{"compound": "SrBe(PO4)F", "space_group": "P21/c", "system": "(10-2) surface", "method": "r2SCAN+rVV10", "surface electron affinity χ from a semilocal functional [eV]": 0.45, "surface ionisation potential from a semi-local functional [eV]": 7.23}
{"compound": "cadmium zinc phosphide CdZn7P16", "space_group": "C2", "system": "(0 0 1) face", "method": "r2SCAN+rVV10", "remark": "from the mean of two faces 0.3 eV apart", "surface electron affinity χ from a semilocal functional [eV]": 3.38, "surface ionisation potential from a semi-local functional [eV]": 4.80}
{"compound": "YInO3", "space_group": "P63cm", "system": "(11-20) surface", "method": "r2SCAN+rVV10", "surface electron affinity χ from a semilocal functional [eV]": 3.46, "surface ionisation potential from a semi-local functional [eV]": 6.08}
{"compound": "rock-salt gallium mononitride(1 0 0)", "space_group": "Fm-3m", "method": "r2SCAN+rVV10", "surface electron affinity χ from a semilocal functional [eV]": 3.48, "surface ionisation potential from a semi-local functional [eV]": 4.84, "expt.": "GaN (P63mc): surface electron affinity = 4.11 eV (n-type), surface ionisation energy = 7.5 eV (p-type; sum of electron affinity and band gap)"}
{"compound": "niobium vanadium oxide NbVO5", "space_group": "Pnma", "system": "(1 0 1) face", "method": "r2SCAN+rVV10", "surface electron affinity χ from a semilocal functional [eV]": 6.03, "surface ionisation potential from a semi-local functional [eV]": 8.81}
{"compound": "erbium zinc sulfide Er2ZnS4", "space_group": "Pnma", "system": "(1 0 1) face", "method": "r2SCAN+rVV10", "remark": "about 1.1 eV more on a face of like energy; 4f levels left out", "surface electron affinity χ from a semilocal functional [eV]": 3.26, "surface ionisation potential from a semi-local functional [eV]": 5.96}
{"compound": "Bi4Se3S3(0 0 1)", "space_group": "Pmc21", "method": "r2SCAN+rVV10", "surface electron affinity χ from a semilocal functional [eV]": 4.23, "surface ionisation potential from a semi-local functional [eV]": 5.63}